Computed values

PBEsol+D3(BJ) gives MgCdS2 (space group R3m) a calculated lowest direct bandgap of 1.902 eV.